Computed values

In4B6O15 in R3 / r2SCAN shifted to the HSE06 gap / onset of direct absorption at 1 per μm: 5.57 eV / calculated onset above band gap: 0.39 eV / onset of direct absorption at 10 per μm: 6.63 eV / direct absorption at 589 nm: 0.00 per μm / efficiency of an ideal solar cell 0.5 μm thick by direct absorption: 0.0 %
PbCdMnCl6 in P-31c / r2SCAN+U+rVV10 shifted to the HSE06 gap / onset of direct absorption at 1 per μm: 4.52 eV / calculated onset above band gap: 0.11 eV / onset of direct absorption at 10 per μm: 4.86 eV / direct absorption at 589 nm: 0.00 per μm / efficiency of an ideal solar cell 0.5 μm thick by direct absorption: 0.0 %
Li3PaO4 in I4/mmm / r2SCAN shifted to the HSE06 gap+SOC / onset of direct absorption at 1 per μm: 5.35 eV / calculated onset above band gap: 0.66 eV / onset of direct absorption at 10 per μm: 6.18 eV / direct absorption at 589 nm: 0.00 per μm / efficiency of an ideal solar cell 0.5 μm thick by direct absorption: 0.0 %
CuGa2Cl8 in P21/c / r2SCAN+rVV10 shifted to the HSE06 gap / onset of direct absorption at 1 per μm: 3.07 eV / calculated onset above band gap: 0.10 eV / direct absorption at 589 nm: 0.00 per μm / efficiency of an ideal solar cell 0.5 μm thick by direct absorption: 2.5 %
CsAsO3 in P21/c / r2SCAN shifted to the HSE06 gap / onset of direct absorption at 1 per μm: 5.92 eV / calculated onset above band gap: 0.38 eV / onset of direct absorption at 10 per μm: 6.46 eV / direct absorption at 589 nm: 0.00 per μm / efficiency of an ideal solar cell 0.5 μm thick by direct absorption: 0.0 %
Ba6Mg7H26 in Immm / r2SCAN shifted to the HSE06 gap / onset of direct absorption at 1 per μm: 4.32 eV / calculated onset above band gap: 0.33 eV / onset of direct absorption at 10 per μm: 4.95 eV / direct absorption at 589 nm: 0.00 per μm / efficiency of an ideal solar cell 0.5 μm thick by direct absorption: 0.0 %
VF3 in P21/c / r2SCAN+U shifted to the HSE06 gap / onset of direct absorption at 1 per μm: 3.24 eV / calculated onset above band gap: 0.23 eV / onset of direct absorption at 10 per μm: 3.53 eV / direct absorption at 589 nm: 0.00 per μm / efficiency of an ideal solar cell 0.5 μm thick by direct absorption: 2.4 %
Li2LaIrH8 in P-3 / r2SCAN shifted to the HSE06 gap / onset of direct absorption at 1 per μm: 3.44 eV / calculated onset above band gap: 0.48 eV / onset of direct absorption at 10 per μm: 3.46 eV / direct absorption at 589 nm: 0.00 per μm / efficiency of an ideal solar cell 0.5 μm thick by direct absorption: 1.3 %